Q: What does vdW-DF-C09 give for Mo2S3Se [Pm]?
A: The volume of the unit cell is 108.4 Å³, the number of formula units Z is 1 and the volume per atom is 18.06 Å³.

Task: estimate the PET-MAD-S 1.6+D3(BJ) (machine-learned potential) result for ZrSn2PtSe8 [P2/m].
Answer: unit cell volume (Z = 1) 301.9 Å³

Task: estimate the r2SCAN meta-GGA result for FeReO5 [P4/n].
Answer: volume of the unit cell 181.2 Å³ and number of formula units Z 2

Q: What does r2SCAN meta-GGA give for AuO6PdPt2 [No. 65]?
A: The unit cell volume (Z = 2) is 235.2 Å³.

Task: estimate the r²SCAN+rVV10 result for Cl6Mg3S4Se4W4 [No. 143].
Answer: unit cell volume 457.0 Å³ and number of atoms in the cell 21

Task: estimate the DFT (PBEsol) result for InNi2Pd [No. 123].
Answer: unit-cell volume (Z = 1) 54.43 Å³

Q: What does DFT (PBEsol) give for In4MgO8Zn [No. 160]?
A: The conventional cell volume (hexagonal axes) is 529.4 Å³, the number of formula units Z is 3 and the volume per atom is 12.61 Å³.

Q: What does MACE-MPA-0 (machine-learned potential) give for C2NNb6 [No. 149]?
A: The volume of the unit cell is 126.2 Å³, the number of atoms in the cell is 9 and the volume per atom is 14.02 Å³.

Q: What does r2SCAN meta-GGA give for BaCuRhZn [No. 160]?
A: The volume of the conventional unit cell (hexagonal axes) is 270.7 Å³ and the number of formula units Z is 3.

Task: estimate the DFT-LDA result for AsIn2P [No. 115].
Answer: conventional cell volume 103.6 Å³ and number of formula units Z 1

Q: What does DFT (PBEsol) give for BaLi2Sb2Sr [No. 164]?
A: The unit cell volume is 172.9 Å³ and the number of formula units Z is 1.

Q: What does rev-vdW-DF2 give for Bi2GeSb2Te7 [No. 156]?
A: The unit-cell volume (12 atoms) is 389.8 Å³.

Task: estimate the r2SCAN meta-GGA result for FePd [No. 221] (remark: not the ground state).
Answer: volume of the conventional unit cell (2 atoms) 28.29 Å³

Task: estimate the DFT-LDA result for CrMnAl [I4mm].
Answer: volume of the unit cell (Z = 2) 68.23 Å³

Q: What does DFT (PBE) give for Pb3Te7Zr2 [No. 139]?
A: The conventional cell volume is 838.2 Å³, the number of formula units Z is 2 and the volume per atom is 34.92 Å³.

Task: estimate the r²SCAN+rVV10 result for Cs3Sc8Zr4O8N8 [R-3m].
Answer: cell volume V (hexagonal axes) 1310 Å³ and number of formula units Z 3